DFT results

Task: estimate the r2SCAN result for AgBiF5 (C2/c).
Answer: formation energy -2.0 eV per atom

Q: What does r2SCAN give for the (2 0 -1) face of monoclinic barium iridium trioxide (C2/m) (Ba (out of BaO) termination above O, 2 O, BaO₂ (out of BaO₃) and Ir and, on the other side, O (out of BaO₃) termination above Ba, O (out of BaO) and IrO₂)?
A: The average surface energy is 1.06 J m⁻² and the isotropic part of the mean tensile surface stress is -0.5 N/m.

Q: What does r2SCAN give for AuZr₄S₈ (F-43m) (remark: metallic, and in good metals electrons carry most of the heat)?
A: The bulk modulus divided by modulus of rigidity is 2.66, the longitudinal sound velocity vL is 4.65 km s⁻¹, the shear-wave speed cs is 2.33 km s⁻¹, the Debye-averaged speed of sound is 2.61 km s⁻¹, the ΘD is 274 K and the κph,min is 0.64 W/m·K.

Q: What does HSE06 give for Zr₆IrSb₂ (P-62m)?
A: The calculated energy band gap is 0.0 eV.

Q: What does r2SCAN give for MnNiP₂ (Pmc2₁)?
A: The density of states at the Fermi energy is 0.35 per eV per atom.

Task: estimate the r2SCAN result for HfZrO4 (I41md).
Answer: bulk modulus divided by modulus of rigidity 2.13, longitudinal sound velocity vL 7.02 km s⁻¹, shear-wave speed cs 3.77 km s⁻¹, Debye-averaged speed of sound 4.21 km s⁻¹, ΘD 537 K and κph,min 1.5 W/m·K

Task: estimate the RPA result for chromic fluoride (R-3c) (r2SCAN+U relaxed structure) (remark: from antiferromagnetic bcc Cr and F₂ molecules).
Answer: formation energy -2.9 eV per atom
Experimentally, it has a formation enthalpy of -1159 kJ/mol (hexagonal, 298 K).

Task: estimate the r2SCAN result for Sc₄Fe₂In₅ (P2/m).
Answer: ⟨q_Bader⟩(Sc) 1.41 e, ⟨q_Bader⟩(Fe) -1.14 e and ⟨q_Bader⟩(In) -0.67 e

Q: What does PBEsol give for ilmenite-type zinc metagermanate?
A: The compression modulus is 185 GPa.

Q: What does r2SCAN+U shifted to the HSE06 gap give for CaCuCo2F8 (Cmmm)?
A: The long-wavelength refractive index is 1.51, the electronic part of the relative permittivity (εel) is 2.27, the refractive index n (λ = 589 nm) is 1.52, the optical anisotropy Δn in the long-wavelength limit is 0.066, the birefringence (λ = 589 nm) is 0.077 and the Abbe no. is 44.

Q: What does r2SCAN+rVV10 give for Fm-3m TiC(100) on P4/mmm TiAlN2(001) [rock salt (100)]?
A: The separation work is 4.48 J m⁻², the d_min (film–substrate) is 2.06 Å and the contact potential Vc is 2.86 eV.

Task: estimate the r2SCAN result for ScHf₃S₆ (C2/m).
Answer: ε′(633 nm) -0.30 and imaginary permittivity ε″ at 633 nm 2.7

Task: estimate the r2SCAN+D3(BJ) result for gallium(I) iodide (C2/m).
Answer: minimum optical phonon frequency ω_min at the Γ point (imaginary modes negative) 14.95 cm⁻¹

Task: estimate the HSE06 result for Zn incorporated on the Ga sublattice (next to 3 P and 1 Sb) in Ga₂Al₂P₃Sb (Pm) (1 in every 8 substituted) (remark: doubtful: it includes the strain energy of another functional's geometry).
Answer: substitution energy 0.7 eV

Q: What does r2SCAN+U give for LiAgCo₂F₈ (Cmmm)?
A: The magnetization M is 0.0 μ_B/atom.

Task: estimate the HSE06 result for BeAs (I4/mmm).
Answer: calculated energy band gap 0.0 eV

Task: estimate the AM05 result for ScAg3Al2 (P63/mmc).
Answer: near-Fermi-level density of states (DOS, window half-width ≈ 0.4 eV) 0.441 states/eV per atom

Q: What does r2SCAN+D3(BJ) give for InAl₃S₄ (P6₃mc)?
A: The calculated energy band gap is 1.6 eV.

Task: estimate the r2SCAN result for gallium antimonate (P2₁/c) (at T = 600 K).
Answer: κL along a 8.6 W/m·K, κ_lat (b axis) 7.6 W/m·K and LTC along the c-axis 9.6 W/m·K

Q: What does r2SCAN give for rock-salt yttrium monoselenide (Fm-3m)?
A: The crystallographic density Dx is 5.85 g/cm^3, the formation energy ΔEcp relative to the most competing phases is -28 meV/atom and the DOS at the Fermi level is 0.49 per eV per atom.

Q: What does HSE06 give for ZnBe₂Te₃ (Cmc2₁)?
A: The calculated Eg (direct) is 3.01 eV.

Q: What does r2SCAN give for Zr₄InAsN₂ (P-6m2) (remark: metallic, and in good metals electrons carry most of the heat)?
A: The bulk modulus divided by modulus of rigidity is 1.65, the longitudinal sound velocity vL is 6.19 km s⁻¹, the shear-wave speed cs is 3.58 km s⁻¹, the Debye-averaged speed of sound is 3.98 km s⁻¹, the ΘD is 463 K and the κph,min is 1.1 W/m·K.

Task: estimate the r2SCAN result for a random alloy of MnNi₀.₇₅Pd₀.₂₅ (P4/mmm).
Answer: volume 13 Å³/atom

Q: What does r2SCAN give for a random alloy of La₂Cu₀.₇₅Pd₀.₂₅O₄ (I4/mmm)?
A: The heat of mixing is -3.1 meV/atom, the interaction parameter Ω is -0.114 eV per shared site, the net spin magnetization is 0.00 μ_B/atom, the crystallographic density Dx is 6.81 g/cm^3 and the relative volume of mixing ΔV_mix/V_Vegard is 0.0 %.